Within r2SCAN meta-GGA, Na₂Li₂MoO₄ [C2/m] (remark: another spin order may be lower) is found to have a total spin moment of 2.00 μB/formula unit.
Within r²SCAN+U+rVV10, Mn₃ICl₇ [Cm] is found to have a total spin moment of 5.00 μB/formula unit.
Within r²SCAN+rVV10, Nb₃Rh₂In₂ [I4/mmm] is found to have a total spin moment of 0.00 μB/formula unit.
nickel oxide (NiO) [R3̄m] was studied in WC+U, where its total spin moment equals 0.00 μB/formula unit.
Within r2SCAN meta-GGA, HoTiSi [P4/nmm] (remark: 4f moments left out) is found to have a total spin moment of 0.5 μB/formula unit.
CuAg3Al9 [I4mm] was studied in r²SCAN+rVV10, where its total spin moment equals 0.00 μB/formula unit.
Within LDA (VWN), PdNi [P-6m2] is found to have a total spin moment of 1.04 μB/formula unit.
Within r²SCAN+rVV10, In₂CrTe₄ [P3̄m1] (remark: the magnetic order is undecided) is found to have a total spin moment of 3.94 μB/formula unit.
Cr₂VMoO₈ [C2] was studied in r²SCAN+U, where its total spin moment equals 7.00 μB/formula unit.
Within r²SCAN+D4, CeBiO₃(IO₃) [Pca2₁] is found to have a total spin moment of 0.00 μB/formula unit.
BiWSbO₆ [C2] was studied in r²SCAN+rVV10, where its total spin moment equals 0.00 μB/formula unit.
CsTcP [P4/nmm] was studied in r2SCAN meta-GGA (remark: the magnetic order is undecided), where its total spin moment equals 0.00 μB/formula unit.